Computed values

According to r2SCAN + SOC, AgAl3F12K2 (R-3m) has a valence spin splitting of 0.00 meV, a valence spin splitting coefficient α of 0.00 eV Å, a conduction spin splitting of 0.00 meV and a conduction spin splitting coefficient α of 0.00 eV Å.

At the r2SCAN + SOC level, beta-cesium tin triiodide shows a valence spin splitting of 0.00 meV, a valence spin splitting coefficient α of 0.00 eV Å, a conduction spin splitting of 0.00 meV and a conduction spin splitting coefficient α of 0.00 eV Å.

According to r2SCAN + SOC, LiSn2F5 (Cc) has a valence spin splitting of 5 meV and a conduction spin splitting of 37 meV.

At the r2SCAN + SOC level, KYGe2O6 (C2/c) shows a valence spin splitting of 0.00 meV, a valence spin splitting coefficient α of 0.00 eV Å, a conduction spin splitting of 0.00 meV and a conduction spin splitting coefficient α of 0.00 eV Å.

At the r2SCAN + SOC level, CsLiYCl5 (C2/c) shows a valence spin splitting of 0.00 meV, a valence spin splitting coefficient α of 0.00 eV Å, a conduction spin splitting of 0.00 meV and a conduction spin splitting coefficient α of 0.00 eV Å.

At the r2SCAN + SOC level, Ba2H3At (P-3m1) shows a valence spin splitting of 0.00 meV, a valence spin splitting coefficient α of 0.00 eV Å, a conduction spin splitting of 0.00 meV and a conduction spin splitting coefficient α of 0.00 eV Å.

According to r2SCAN + SOC, Cl4NbOTl (C2) has a valence spin splitting of 0.00 meV, a conduction spin splitting of 3 meV and a conduction spin splitting coefficient α of 0.08 eV Å.

At the r2SCAN + SOC level, LuTeBr (Pmmn) shows a valence spin splitting of 0.00 meV, a valence spin splitting coefficient α of 0.00 eV Å, a conduction spin splitting of 0.00 meV and a conduction spin splitting coefficient α of 0.00 eV Å.